Computed values

When Tc₃W deposited on a-ZrO₂ is calculated with r2SCAN with HSE06 band edges (remark: a learned potential made the glass; doubtful), the p-SBH is 3.69 eV. We ran r2SCAN with hybrid band edges on amorphous Al0.6Zr0.4O1.46N0.16 on GaN (remark: a learned potential made the glass) and found that its valence band offset (GaN relative to Al₀.₆Zr₀.₄O₁.₄₆N₀.₁₆) is 0.678 eV. We ran r2SCAN with hybrid band edges on amorphous Sc0.8Nb0.2O1.7 on 4H-SiC (remark: a learned potential made the glass) and found that its valence band offset (4H-SiC relative to Sc₀.₈Nb₀.₂O₁.₇) is 2.281 eV. We ran r2SCAN with HSE06 band edges on Be₃Tl deposited on a-ZrO₂ (remark: a learned potential made the glass; doubtful) and found that its p-SBH is 4.267 eV. When largely disordered PtSc deposited on a-Al₂O₃, with 2 O/nm² at the interface is calculated with r2SCAN with HSE06 band edges (remark: a learned potential made the glass; doubtful), the p-SBH is 4.856 eV. We ran r2SCAN with HSE06 band edges on largely disordered BaNi deposited on a-Al₂O₃, with 7 O/nm² at the interface (remark: a learned potential made the glass; doubtful) and found that its p-SBH is 5.209 eV. We ran r2SCAN with HSE06 band edges on largely disordered LaRe on amorphous ZrO2 with 7 O/nm² between them (remark: a learned potential made the glass; doubtful) and found that its p-SBH is 4.273 eV. We ran r2SCAN with HSE06 band edges on largely disordered PbW deposited on a-ZrO₂, with 4.5 O/nm² at the interface (remark: a learned potential made the glass; doubtful) and found that its p-SBH is 3.503 eV. When crystalline HfC deposited on a-HfO₂, with 2 O/nm² at the interface is calculated with r2SCAN with HSE06 band edges (remark: a learned potential made the glass; doubtful), the p-SBH is 2.595 eV. When a film of SiO₂ on Ge₀.₂₅Si₀.₇₅(001) is calculated with r2SCAN with dielectric-dependent hybrid r2SCAN band edges (remark: the glass was annealed by switching bonds; this method missed its lab check), the valence band offset (Ge0.25Si0.75 relative to SiO2) is 5.62 eV and the IPE barrier Φe is 4.04 eV. When largely disordered MgSr on amorphous Al2O3 with 7 O/nm² between them is calculated with r2SCAN with HSE06 band edges (remark: a learned potential made the glass; doubtful), the p-SBH is 5.436 eV. We ran r2SCAN with HSE06 band edges on crystalline MoNb deposited on a-ZrO₂, with 4.5 O/nm² at the interface (remark: a learned potential made the glass; doubtful) and found that its p-SBH is 3.854 eV.